Crystal	Space group	System	Theory	Enthalpy of formation [eV atom⁻¹]
AlAuHf	P-6m2	-	PBEsol	-0.6
MnCaKCl6	C2/c	-	r2SCAN+U+rVV10	-1.9
AgYLa4	P4/mmm	-	r2SCAN	-0.1
AlCuAg	Cc	-	PBEsol	-0.1
In3Hf4C2	P-6m2	-	r2SCAN	-0.7
Mn4YCa3O12	Pm	-	r2SCAN+U	-2.7
TiFe2BaO6	P3m1	-	r2SCAN+U	-2.5
In8Sr19N7	Fm-3m	-	r2SCAN+rVV10	-0.7
CrTi8Sb2	Immm	-	r2SCAN	-0.2
HgAg3KC6N6	P312	-	HSE06	0.3
Al4CuYGe2	R-3m	-	r2SCAN	-0.4
NaCl-type MgC	-	-	r2SCAN	1.3
ZrSnS3	Pnma	no spin	r2SCAN+rVV10	-1.3
SnGaMg	P-1	-	r2SCAN	0.0
Sr2Mg13Zn4	C2/m	-	r2SCAN+rVV10	-0.1
Co2Se3	P21/m	-	MACE-MPA-0 (machine-learned potential)	-0.3